A neutral B vacancy in BaGa2B2O7 (Cmcm) (24-atom cell) was studied in SCAN+rVV10 (remark: doubtful: the run may have ended in a false, metastable or unconverged electronic or spin state), where its largest spin moment on one atom equals 0.862 μB.
Within r2SCAN+rVV10, PtNb8Se20 (platinum niobium selenide) (C2/m, #12) is found to have a mean Bader basin volume (Pt) of 20.7 Å³, a mean Bader basin volume (Nb) of 13.5 Å³ and a mean Bader basin volume (Se) of 26.3 Å³.